Calculations on Sn(SeO₄)₂ (No. 147) with r2SCAN yield a net moment per formula unit of 0.00 μB.
Calculations on U₂O₅ (No. 15) with r2SCAN yield a net moment per formula unit of 0.00 μB.
Calculations on MgNi₄MnO₇ (No. 12) with HSE06 (remark: the magnetic order is undecided) yield a net moment per formula unit of 3.00 μB.
With r²SCANh, we obtain for KHI₂ (No. 31) a net moment per formula unit of 0.00 μB.
Calculations on BaLaS₂Cl (No. 62) with r²SCAN+rVV10 yield a net moment per formula unit of 0.00 μB.
With r2SCAN, we obtain for LiCu₂TaO₄ (No. 15) a net moment per formula unit of 0.00 μB.
With r2SCAN, we obtain for YZr₄N₅ (No. 12) a net moment per formula unit of 0.00 μB.
With HSE06, we obtain for Sr₃Sn₂O₇ (No. 63) a net moment per formula unit of 0.00 μB.
Calculations on Li3FeCuH6 (R-3m) with r2SCAN yield a net moment per formula unit of 0.00 μB.
Calculations on VIrBe (Pnma) with r2SCAN yield a net moment per formula unit of 0.00 μB.
Calculations on UNCl (No. 129) with PBEsol+U+D3(BJ) (remark: doubtful: it relaxed to a cell whose proportions differ from the given one's by over 8%; other calculations of this phase find no net moment) yield a net moment per formula unit of 2.00 μB.
With HSE06, we obtain for Sc₅Co₄In (No. 123) a net moment per formula unit of 1.9 μB.